Simulation summary

the Cu-Ag-In compound CuAgIn in Cc, No. 9 was studied in HISS, where its conventional cell volume (12 atoms) equals 209.7 Å³.

Within r²SCAN, the Y-Fe-Ga compound YFeGa$_{3}$ in Pm$\bar{3}$m, No. 221 is found to have a unit cell volume (Z = 3) of 258.6 Å³.